We ran HSE06 on orthorhombic PtHf in Pmma and found that its N(E) within ~0.2 eV of EF is 0.417 states/eV per atom and its mean Fermi velocity ⟨vF⟩ is 5.956 10⁵ m/s.